Simulation summary

According to r²SCAN, PdHf2O6 (space group Pca21) has a cell volume of 807.8 Å³ and a number of atoms in the cell of 72.

At the DFT-LDA level, Sc4InN5 (space group Immm) shows a cell volume of 222.6 Å³ and a number of formula units Z of 2.

At the r2SCANh level, Cu16CdZn7Si8S32 (space group Cm) shows a cell volume of 2318 Å³ and a number of formula units Z of 2.

According to r2SCAN+rVV10, KFeI4 (space group P4/nbm) has a cell volume (12 atoms) of 493.8 Å³.

At the r²SCAN level, SrLaCl5 (space group C2/c) shows a cell volume of 738.4 Å³ and a number of formula units Z of 4.

At the r²SCAN level, Ba2InUS6 (space group P21/c) shows a cell volume (Z = 2) of 529.4 Å³ and a volume per atom of 26.47 Å³.

At the r²SCAN level, Ba2ReN3 (space group Cmce) shows a cell volume of 929.3 Å³, a number of formula units Z of 8 and a volume per atom of 19.36 Å³.

According to PET-OMat-S (machine-learned potential), Hf3MoN4 (space group Imm2) has a cell volume (16 atoms) of 179.4 Å³.

At the r2SCAN+rVV10 level, Fe3Pt2Ga (space group Cmmm) shows a cell volume (Z = 2) of 161.4 Å³.

At the r²SCAN level, V2FeRh5 (space group Pbam) shows a cell volume of 212.8 Å³, a number of atoms in the cell of 16 and a volume per atom of 13.30 Å³.

According to r²SCAN, Ga5As4P (space group Imm2) has a cell volume of 444.4 Å³ and a number of formula units Z of 2.

According to HSE, NiIrCu12 (space group P-1) has a cell volume (14 atoms) of 168.2 Å³.

At the r²SCAN level, Ta3V6Hg2B16 (space group R-3m) shows a cell volume (hexagonal axes) of 760.6 Å³ and a number of atoms in the cell of 81.

According to OFR2, SrRuIrAs2 (space group I-4m2) has a cell volume (Z = 2) of 198.1 Å³ and a volume per atom of 19.81 Å³.

According to GGA-PBEsol, Ba2IrCuIn4 (space group Amm2) has a cell volume (16 atoms) of 409.4 Å³.

At the r2SCAN+D3(BJ) level, CsLi2Sb (space group Pmmn) shows a cell volume (Z = 2) of 248.4 Å³.

According to GGA-PBEsol, CuZnP2O7 (space group C2/c) has a cell volume of 478.0 Å³ and a number of formula units Z of 4.

At the r2SCANh level, CsGaTe2 (space group P63mc) shows a cell volume (Z = 6) of 1041 Å³ and a volume per atom of 43.36 Å³.

At the r²SCAN level, ZrTi3Ge2 (space group Fmm2) shows a cell volume of 412.3 Å³ and a number of atoms in the cell of 24.

According to r²SCAN, Be2GaC (space group R-3m) has a cell volume (hexagonal axes, 144 atoms) of 1391 Å³ and a volume per atom of 9.660 Å³.

According to GGA-PBEsol, In2GaN3 (space group P3m1) has a cell volume (6 atoms) of 84.63 Å³.

According to TM, MgCu3B (space group Amm2) has a cell volume (10 atoms) of 121.5 Å³.

At the r²SCAN level, HfTa5N10 (space group Amm2) shows a cell volume (32 atoms) of 417.0 Å³.

At the r2SCAN+U level, Na2Ni2Mo3O12 (space group C2/c) shows a cell volume (76 atoms) of 1077 Å³.

According to r²SCAN, MnTi3O6 (space group I41/amd) has a cell volume of 925.6 Å³ and a number of formula units Z of 8.

According to GGA-PBE, PtAlPb (space group Imma) has a cell volume (12 atoms) of 242.6 Å³.

According to GGA-PBE, ZnTe (zinc telluride) (space group F-43m) has a cell volume of 236.0 Å³ and a number of formula units Z of 4.

According to r²SCAN, Ba2CaMoO6 (space group Fm-3m) has a cell volume of 590.8 Å³ and a number of formula units Z of 4.

At the GGA-PBEsol level, Ti3Te4 (space group P63/m) shows a cell volume of 353.4 Å³, a number of formula units Z of 2 and a volume per atom of 25.24 Å³.

At the GGA-PBEsol level, TaFeCoSi (space group F-43m) shows a cell volume of 195.5 Å³, a number of formula units Z of 4 and a volume per atom of 12.22 Å³.

According to r²SCAN, Rb2O2 (space group P63/mmc) has a cell volume of 165.0 Å³ and a number of formula units Z of 2.

According to r²SCAN, K2Al4SnTe8 (space group P4) has a cell volume (Z = 1) of 487.6 Å³.